DFT results

| formula | functional | remark | result |
|---|---|---|---|
| I4/mmm Pt2Si(101) on Pnma GeS(100) | r2SCAN+rVV10 | this method failed a lab check: work of separation | separation work 1.13 J/m^2 |
| cubic La2O3(110) with an YAg(110) overlayer | r2SCAN+rVV10 | this method failed a lab check: work of separation | separation work 1.55 J/m^2 |
| I4/mmm In(110) on I4/m Nb5Te4(100), fit 4 | r2SCAN+rVV10 | - | separation work 0.828 J/m^2; shortest interfacial contact distance 2.96 Å; ΔΦ (film relative to the substrate) 0.0600 eV |
| F-43m ZnSe(110) on P42/mnm SnO2(110), fit 2 | r2SCAN+rVV10 | - | separation work 0.704 J/m^2; shortest interfacial contact distance 1.84 Å; interfacial dipole energy -1.11 eV |
| Pb(100) with a V6Si5(010) overlayer | r2SCAN+rVV10 | - | separation work 1.86 J/m^2; shortest interfacial contact distance 2.74 Å; ΔΦ (film relative to the substrate) 0.57 eV |
| KAgO(101) with an Au(111) overlayer | r2SCAN+rVV10 | this method failed a lab check: work of separation | separation work 0.635 J/m^2 |
| LiF(100) with a Sr2NBr(0001) overlayer | r2SCAN+rVV10 | - | separation work 0.138 J/m^2; shortest interfacial contact distance 3.02 Å; interfacial dipole energy -0.214 eV |
| HfSe3(10-1) with an InF3(10-14) overlayer | r2SCAN+rVV10 | - | separation work 0.75 J/m^2; shortest interfacial contact distance 2.09 Å; interfacial dipole energy -0.61 eV |
| In(101) on Ti-ended Ti3AlC2(0001) (312 MAX structure) | r2SCAN+rVV10 | - | ideal work of separation (W_sep) 3.17 J/m^2; W_ad (capped at 2γ_metal) 1.03 J/m^2; θ_c 0 degrees; interfacial separation 2.41 Å |
| corundum-type Ga2O3(0001) covered by Co(0001) | r2SCAN+rVV10 | this method failed a lab check: a work of adhesion's change between two substrates | ideal work of separation (W_sep) 1.39 J/m^2; W_ad (capped at 2γ_metal) 1.39 J/m^2; θ_c 117 degrees |
| AuSn4(010) with a Cu15Si4(100) overlayer | r2SCAN+rVV10 | - | separation work 1.67 J/m^2; shortest interfacial contact distance 2.64 Å; ΔΦ (film relative to the substrate) 0.430 eV |
| AgInSe2(110) with a PdGa(110) overlayer | r2SCAN+rVV10 | this method failed a lab check: work of separation | separation work 1.27 J/m^2 |